Calculated properties

Q: What does LDA give for WMo3Te7S (space group Pm, No. 6)?
A: The unit-cell volume is 286.0 Å³, the number of formula units Z is 1 and the volume per atom is 23.83 Å³.

Task: estimate the LDA result for K3Sb (space group P63/mmc).
Answer: unit-cell volume 312.0 Å³ and number of formula units Z 2

Q: What does r²SCAN give for BaZr2Ru3PtAl2 (space group P4/nmm, No. 129)?
A: The unit-cell volume (Z = 2) is 353.9 Å³ and the volume per atom is 19.66 Å³.

Task: estimate the MACE-MPA-0 (machine-learned potential) result for Sc4Cu4Al4InSn3 (space group Immm, No. 71).
Answer: unit-cell volume 575.5 Å³, number of atoms in the cell 32 and volume per atom 17.99 Å³